MnYC2 in Cmcm, udud magnetic order by PBEsol → magnetic moment 0.0 μB/atom
SnCeLi2S4 in P2/m by r²SCAN → magnetic moment 0.1 μB/atom